Calculated properties

When CoZr31N32 [Pm-3m] is calculated with r2SCAN (remark: the magnetic order is undecided), the total magnetic moment per formula unit is 2.36 μB.

We ran PBEsol on In1 Ni1 Pd4 [Cmmm, #65] (remark: another spin order may be lower) and found that its total magnetic moment per formula unit is 0.68 μB.

We ran r2SCAN on Ag1 As1 Se2 [R$\bar{3}$m, #166] and found that its total magnetic moment per formula unit is 0.00 μB.

We ran r2SCAN+rVV10 on Ba12 Bi5 Pt2 [C2/m, #12] and found that its total magnetic moment per formula unit is 0.98 μB.

We ran r2SCAN on Ag1 Ba1 Ca1 F7 [P2$_1$/c, #14] and found that its total magnetic moment per formula unit is 0.00 μB.

We ran PBEsol+SOC on Cs2 Hf1 Te10 Ti1 U2 [P2/m, #10] (remark: another spin order may be lower) and found that its total magnetic moment per formula unit is 2.79 μB.

We ran HSE06 on FePd2PtNi4 [Pmmm] (remark: another spin order may be lower) and found that its total magnetic moment per formula unit is 8.13 μB.

When O'3-NaNiO2 [C2/m] is calculated with WC (remark: other calculations of this phase find no net moment), the total magnetic moment per formula unit is 1.0 μB.

We ran r2SCAN+U on Ce1 Cs2 Fe2 O6 [R$\bar{3}$m, #166] and found that its total magnetic moment per formula unit is 0.00 μB.

When Sc3Zr2N4 [R-3m] is calculated with r2SCAN, the total magnetic moment per formula unit is 0.00 μB.

When Mn7 Ni1 O48 P12 [P1, #1] is calculated with r2SCAN+U, the total magnetic moment per formula unit is 5.00 μB.

When Ac1 K1 Te2 [Fm$\bar{3}$m, #225] is calculated with r2SCANh, the total magnetic moment per formula unit is 0.00 μB.

When cubanite (CuFe$_2$S$_3$) [Pnma, #62] is calculated with revTPSS (remark: in its own antiferromagnetic order), the total magnetic moment per formula unit is 0.00 μB.

When Ga1 Mg2 N12 Ti9 [P$\bar{3}$m1, #164] is calculated with r2SCAN, the total magnetic moment per formula unit is 0.00 μB.

We ran r2SCAN+rVV10 on As1 Ba4 [Fdd2, #43] and found that its total magnetic moment per formula unit is 0.96 μB.

When C1 In4 [P2/c, #13] is calculated with r2SCAN, the total magnetic moment per formula unit is 0.00 μB.

We ran r2SCAN+rVV10 on Hg1 Sn1 Sr2 [Fm$\bar{3}$m, #225] and found that its total magnetic moment per formula unit is 0.00 μB.

We ran PBEsol on MnCo4Al2In [Pmmm] (remark: another spin order may be lower) and found that its total magnetic moment per formula unit is 4.55 μB.

We ran r2SCAN on F3 Tl1 Zn1 [Pm$\bar{3}$m, #221] and found that its total magnetic moment per formula unit is 0.00 μB.

We ran PBEsol on MnNi5 [Cmmm] and found that its total magnetic moment per formula unit is 5.93 μB.

We ran r2SCAN+rVV10 on Mg2 Ra1 Se4 Sr1 [Cm, #8] and found that its total magnetic moment per formula unit is 0.00 μB.

We ran r2SCAN on Ba4Hf3PoO12 [I4/m] and found that its total magnetic moment per formula unit is 0.00 μB.

When LiGaO2 [Pnma] is calculated with r2SCAN+U, the total magnetic moment per formula unit is 0.00 μB.

We ran r2SCAN on Mg7Ti9N16 [P2/m] and found that its total magnetic moment per formula unit is 0.00 μB.